DFT results

With r²SCAN, we obtain for BaAgAu₂Ga₂ [P3̄m1] a bulk modulus K of 69 GPa.

Calculations on kermesite (antimony oxysulfide) with r²SCAN+rVV10 yield a bulk modulus K of 25 GPa.

Calculations on MnSe₂O₅ [C2/c] with r²SCAN+U yield a bulk modulus K of 44 GPa.

With SevenNet-l3i5 (machine-learned potential), we obtain for PdCo₃SiGe₃ [Cm] a bulk modulus K of 147 GPa.

Calculations on Mn₃Cr₃O₈ [C2/m] with r²SCAN+U yield a bulk modulus K of 180 GPa.

With r²SCAN+D3(BJ), we obtain for BiSb₃S₄Te₂ [Pm] a bulk modulus K of 27 GPa.

With r²SCAN, we obtain for Ba₂La₂CoTe₂O₁₂ [R3̄] a bulk modulus K of 108 GPa.

Calculations on Y2MgS3 [P-3m1] with r²SCAN yield a bulk modulus K of 88 GPa.

Calculations on IrGe₂ [Pnnm] with r²SCAN yield a bulk modulus K of 152 GPa.

Calculations on cuprous sulfate [Fddd] with r²SCAN+U yield a bulk modulus K of 64 GPa.

Calculations on Ca₃Ni₄In₂ [C2/m] with r²SCAN yield a bulk modulus K of 67 GPa.

With r²SCAN, we obtain for Cu₂HfTeSe₂ [C2/m] a bulk modulus K of 44 GPa.